Mg3Ag7In2 (I4/mmm, #139) was studied in DFT-r2SCAN, where its shear modulus equals 22.6 GPa, its Young's modulus equals 62.2 GPa, its Poisson ratio equals 0.37, its density equals 7.98 g/cm³, its hydrostatic bulk modulus equals 81.9 GPa and its universal anisotropy index equals 12.
Within DFT-r2SCAN, Ba2Mg7 (R-3m) (remark: metallic, and in good metals electrons carry most of the heat) is found to have a bulk over shear modulus of 1.74, a longitudinal sound speed of 4.18 km/s, a transverse sound speed of 2.39 km/s, a mean sound speed of 2.65 km/s, a Debye temperature of 251 K and a minimum lattice thermal conductivity of 0.51 W/(m K).
Within DFT-r2SCAN, FeCo6Zn (P-6m2, #187) is found to have a plasma frequency of 5.31 eV, a rms Fermi velocity of 3.73 ×10⁵ m/s, a resistivity times mean free path of 9.88 ×10⁻¹⁶ Ω m², a lowest plasma frequency of 5.10 eV, a highest plasma frequency of 5.70 eV and a resistivity times mean free path along best axis of 8.47 ×10⁻¹⁶ Ω m².
Within r²SCAN+SOC, electron transport in Zn(NO3)2 (R-3, #148) (remark: The electrons are so heavy that they may hop rather than move in bands, which the calculation assumes) is found to have a Seebeck coefficient at 300 K (doping 1e+18 per cm³) of -742 μV/K, a Seebeck coefficient at 300 K (doping 1e+19 per cm³) of -544 μV/K, a Seebeck coefficient at 300 K (doping 1e+20 per cm³) of -349 μV/K and a Seebeck coefficient at 300 K (doping 1e+21 per cm³) of -173 μV/K.